First-principles data

Crystal; Space group; Theory; Result
HfVO4F; #12; r2SCAN shifted to the HSE06 gap; "long-wavelength refractive index 2.00; high-frequency relative permittivity 4.01; real part of the complex refractive index at 589 nm 2.06; long-wavelength Δn 0.146; Δn at 589 nm 0.161; reciprocal dispersive power 26"
Cs2RuI2F4; #12; r2SCAN+rVV10 shifted to the HSE06 gap; "long-wavelength refractive index 1.95; high-frequency relative permittivity 3.81; real part of the complex refractive index at 589 nm 1.98; long-wavelength Δn 0.577; Δn at 589 nm 0.806; optical absorption edge at 1 μm⁻¹ (direct transitions only) 1.79 eV"
SrVTeO6; #149; r2SCAN shifted to the HSE06 gap; "long-wavelength refractive index 1.92; high-frequency relative permittivity 3.67; real part of the complex refractive index at 589 nm 1.97; long-wavelength Δn 0.134; Δn at 589 nm 0.169; reciprocal dispersive power 21"
K2NpSnSe4; #10; r2SCAN+rVV10 shifted to the HSE06 gap; "long-wavelength refractive index 2.74; high-frequency relative permittivity 7.48; real part of the complex refractive index at 589 nm 2.80; long-wavelength Δn 0.625; Δn at 589 nm 0.631; optical absorption edge at 1 μm⁻¹ (direct transitions only) 1.10 eV"
calcium nitride; #164; r2SCAN shifted to the HSE06 gap; "long-wavelength refractive index 2.33; high-frequency relative permittivity 5.44; real part of the complex refractive index at 589 nm 2.52; long-wavelength Δn 0.027; Δn at 589 nm 0.041; reciprocal dispersive power 8.2"
NaMnBr3; #40; r2SCAN+U+rVV10 shifted to the HSE06 gap; "long-wavelength refractive index 1.72; high-frequency relative permittivity 2.95; real part of the complex refractive index at 589 nm 1.75; long-wavelength Δn 0.035; Δn at 589 nm 0.038; reciprocal dispersive power 31"
C9H18N4O2; #2; r2SCAN+rVV10 shifted to the HSE06 gap; "long-wavelength refractive index 1.63; high-frequency relative permittivity 2.67; real part of the complex refractive index at 589 nm 1.65; long-wavelength Δn 0.081; Δn at 589 nm 0.086; reciprocal dispersive power 53"
BaBiGaO4; #11; r2SCAN shifted to the HSE06 gap; "long-wavelength refractive index 1.93; high-frequency relative permittivity 3.74; real part of the complex refractive index at 589 nm 1.98; long-wavelength Δn 0.048; Δn at 589 nm 0.054; reciprocal dispersive power 25"
CaPbVCl6; #163; r2SCAN+U+rVV10 shifted to the HSE06 gap; "long-wavelength refractive index 1.87; high-frequency relative permittivity 3.51; real part of the complex refractive index at 589 nm 1.92; long-wavelength Δn 0.015; Δn at 589 nm 0.014; reciprocal dispersive power 25"
Fr3IrH6; #225; r2SCAN shifted to the HSE06 gap with spin–orbit coupling; "long-wavelength refractive index 1.95; high-frequency relative permittivity 3.82; real part of the complex refractive index at 589 nm 2.01; reciprocal dispersive power 23; optical absorption edge at 1 μm⁻¹ (direct transitions only) 3.97 eV; calculated onset energy in excess of the band gap Eg 0.23 eV"
Na3LiTh2Te6; C2/m; r2SCAN+rVV10 shifted to the HSE06 gap; "long-wavelength refractive index 2.62; high-frequency relative permittivity 6.88; real part of the complex refractive index at 589 nm 2.98; long-wavelength Δn 0.145; Δn at 589 nm 0.242; optical absorption edge at 1 μm⁻¹ (direct transitions only) 2.60 eV"
KCu2Sc3Se6; #12; r2SCAN shifted to the HSE06 gap; "long-wavelength refractive index 2.72; high-frequency relative permittivity 7.39; real part of the complex refractive index at 589 nm 3.26; long-wavelength Δn 0.107; Δn at 589 nm 0.184; optical absorption edge at 1 μm⁻¹ (direct transitions only) 1.94 eV"